crystal  symmetry  case  functional  remark  result
In₂YNaCl₆  R3, #146  -  r2SCAN  -  frequency of the lowest Γ-point optical mode (negative values denote imaginary frequencies) 27.77 1/cm; direction-averaged optical dielectric constant 3.346; n∞ (orientational average) 1.829; double refraction (ne − no) -0.015
SnTi₃C₂ MAX phase  P6₃/mmc, #194  -  r2SCAN  -  average Ti Bader charge 1.60 e; average Sn Bader charge -0.85 e; average C Bader charge -1.97 e
ZnBeCr4S8  F-43m  -  r2SCAN  -  3d-projected electron count per Zn site in the occupied bands 10; VBM-referenced center of mass of the occupied Zn 3d partial DOS -6.73 eV; 3d-projected electron count per Cr site in the occupied bands 4.7; VBM-referenced center of mass of the occupied Cr 3d partial DOS -2.11 eV; 3p-projected electron count per S site in the occupied bands 4.7; VBM-referenced center of mass of the occupied S 3p partial DOS -3.02 eV
AuP  Imma, #74  -  r2SCAN  -  E_hull 0.0 meV atom⁻¹; E_coh 3.56 eV atom⁻¹; density ρ 8.30 g/cm3; formation enthalpy with spin-orbit coupling -0.147 eV atom⁻¹
Ti₂Ba₃O₇  Fmm2, #42  at p = 7.5 GPa  PBEsol  -  frequency of the lowest Γ-point optical mode (negative values denote imaginary frequencies) 78.14 1/cm; direction-averaged optical dielectric constant 5.752; n∞ (orientational average) 2.398
Rb₂Co(H₂P₂O₇)₂·2H₂O  P-1, #2  -  HSE06  -  high-frequency dielectric constant 2.28; refractive index 1.51; birefringence magnitude 0.032; reflectance in the transparent region below the gap 0.041; electronic dipole polarizability 26.5 Å³ per formula unit
W₂O₁₃P₃  P-1, #2  -  r²SCAN+U  -  elastic shear modulus 28.2 GPa; elastic modulus 70.4 GPa; Poisson's ratio (μ) 0.25; density ρ 4.25 g/cm3; bulk modulus 25.0 GPa; A^U 7.2
manganese ditelluride  R-3m, #166  -  r²SCAN+rVV10  -  total magnetic moment per atom 1.04 μB/atom
CrLaF₇  P2₁/c, #14  -  r²SCAN+U  -  on-site magnetic moment m_Cr 1.62 μB
ZnBa₃ON₂  P4/mmm, #123  conduction-band electrons  r²SCAN+SOC  The undoped crystal's own electrons and holes change the coefficient by 10 μV/K or more up to 10¹⁸ per cm³ at 600 K and up to 10¹⁹ at 900 K, and the second set's often at heavier doping and lower temperature too. Those values hang on the gap, and on giving electrons and holes the same relaxation time. r2SCAN usually makes a gap too narrow. HSE06 gives these bands a gap of 1.21 eV  max. power factor/τ (T = 300 K) 8.2 ×10¹⁰ W/(m K² s); max. power factor/τ (T = 600 K) 24 ×10¹⁰ W/(m K² s); max. power factor/τ (T = 900 K) 48 ×10¹⁰ W/(m K² s)
SnGd₃O  Pm-3m, #221  -  PBEsol  -  total magnetic moment per atom 4.25 μB/atom
Al₄N₃P  R3m, #160  -  PET-OMat-S (machine-learned potential)  -  shear modulus (VRH average) 78.82 GPa; polycrystalline Young's modulus (Hill) 199.2 GPa; elastic constant C11 242.0 GPa; elastic constant C12 68.32 GPa; elastic constant C13 82.22 GPa; elastic constant C33 330.9 GPa